Computed values

Y3RhIr2In2Ge in Amm2 by DFT (r2SCAN) -> Rh-site Vzz -4.74 ×10²¹ V/m², asymmetry parameter η of the Rh EFG tensor 0.80, In-site Vzz 3.60 ×10²¹ V/m², asymmetry parameter η of the In EFG tensor 0.90, magnitude of CQ(In) 67.3 MHz, highest nuclear quadrupole resonance frequency of indium 10.4 MHz
CaPd4Sn6 in I-42m by DFT (r2SCAN) -> formation enthalpy -0.44 eV per atom
Sb2S3 in P-1, Mg dopant on a Sb site, site 2i at 0.39 0.37 0.83, in the growth that favours it most by r²SCAN+rVV10 with HSE06 band edges -> defect formation enthalpy with the Fermi energy at midgap 1.40 eV
Li3TaO4 (001)/AuBr (001) heterojunction by r²SCAN+rVV10 with HSE06 band edges -> VBO (Li3TaO4 − AuBr) -1.71 eV, CBO (Li3TaO4 − AuBr) 1.94 eV
Pr4Mn8GeSi3C4 in P4mm by r²SCAN+DMFT at 600 K with a fixed double counting (remark: 4f levels left out) -> DMFT magnetic-ion character of the band-edge states (lesser of the two edge values, 0 if there is no gap or a broad band defines it) 0.00 %
KAl2SbO6 in Cm by DFT (r2SCAN) -> formation enthalpy -2.54 eV per atom
LiBeP in P4/nmm by r²SCAN+rVV10 -> mass density 2.00 g/cm^3, decomposition energy (negative if stable) -129 meV per atom, energy of cohesion 3.69 eV per atom [experimental value: density = 1.98 g/cm³ (anti-PbFCl type)]
SnGe6C in P3m1, +2.25% uniaxial strain along [0001] by hybrid DFT (HSE06) -> cell volume per atom 21.8 A^3/atom
AgIn4I5 in R-3m by PBEsol0 -> cell volume per atom 37.1 A^3/atom
VNi6Rh in Amm2 by DFT (r2SCAN) -> ⟨V_Bader⟩(V) 9.1 Å^3, ⟨V_Bader⟩(Ni) 11.0 Å^3, ⟨V_Bader⟩(Rh) 14.7 Å^3
Mg2GeSe4 in I-42m by DFT (LDA) -> bulk modulus 30 GPa
Ni3PtGa2 in Cmmm by DFT (r2SCAN) -> shear elastic modulus 66.4 GPa, Young's modulus E 179 GPa, Poisson's ratio 0.35, mass density 11.5 g/cm^3, bulk modulus 197 GPa, universal anisotropy index A^U 0.62
RbLiCdO2 in P3m1 by MACE-MPA-0 (machine-learned potential) -> bulk modulus 49 GPa
MoC (11-20) on top of CaMgC2O6 (10-11) by r²SCAN+rVV10 -> smallest cross-interface atomic separation 2.29 Å, interface dipole (ID) 1.26 eV
Co2Si/3C-SiC (001) metal-semiconductor junction by r²SCAN with HSE06 band edges (remark: this method failed its lab check) -> barrier height ΦBn 0.48 eV, barrier height ΦBp 1.74 eV
MnFe2Co4Ni2 in P3m1 by rVV10 (remark: doubtful: it includes the strain energy of another functional's geometry) -> formation enthalpy 0.08 eV per atom
wurtzite ZnO in P63mc, +1% uniaxial strain along [1-100] by DFT (r2SCAN) -> average Poisson strain -0.371 %
VN2S6 in R3, +2.25% biaxial strain in the (0001) plane by PBEsol+DMFT -> maximum dynamically screened moment of a d shell in the paramagnetic state 0.108 μ_B, largest instantaneous d-shell magnetic moment 1.782 μ_B, QP mass enhancement 1.062
Y6PtBi2 in P-62m by r²SCAN+rVV10 -> formation enthalpy -0.86 eV per atom
Mg6SeTe5 in R3, +1% biaxial strain in the (10-10) plane by DFT (r2SCAN) -> cell volume per atom 32.8 A^3/atom
ordered CdMo0.5W0.5O4 in I-4 by hybrid DFT (HSE06) -> electron band mass 0.85 mₑ
La5Au2 in C2/c by DFT (r2SCAN) -> ⟨V_Bader⟩(La) 31.2 Å^3, ⟨V_Bader⟩(Au) 37.5 Å^3
Ti2Ag in I4/mmm, Sb substituting for Ti, 1 in 18 by HSEsol -> electronic density of states near the Fermi level (within about 0.4 eV) 0.464 states/eV per atom
Rb2RuCl2F4 in C2/m by r²SCAN+rVV10 -> conduction-band effective mass along a 6.9 mₑ, electron effective mass along the b axis 8.2 mₑ
NaNbO3 in R-3c by r²SCANh -> static εr 14.0 [experimental value: NaNbO3 (Pbcm): static permittivity = 600 (single crystal)]
Sr2Co2Ge2C in C2/m by DFT (r2SCAN) -> shear elastic modulus 38.2 GPa, Young's modulus E 95.1 GPa, Poisson's ratio 0.24, mass density 5.62 g/cm^3, bulk modulus 60.1 GPa, universal anisotropy index A^U 1.2
Sr3Cu2O5(1 1 2) in Immm, top layer O, then Cu, from the bulk band edges by hybrid DFT (HSE06) -> surface EA 3.03 eV
Hf2CS in R3m by DFT (r2SCAN) -> reflectance at 450 nm 35 %, reflectance at 550 nm 41 %, reflectance at 633 nm 46 %, reflectance at 650 nm 47 %
NaCuSi in Pnma by DFT (r2SCAN) -> mass density 3.93 g/cm^3, decomposition energy (negative if stable) 81 meV per atom, energy of cohesion 3.22 eV per atom, DOS at the Fermi level 0.13 per eV per atom
skutterudite CeFe4P12 by PBE+D3 -> spin magnetic moment of Ce 0.00 μ_B
BaRhB in P4/nmm by r²SCAN-L -> computed E_gap 0.00 eV
KMnTe2 in I-4m2 by r²SCAN+rVV10 -> Mn 3d PDOS at EF (states/eV/Mn atom) 0.20, Te 5s PDOS at EF (states/eV/Te atom) 0.006, Te 5p PDOS at EF (states/eV/Te atom) 0.61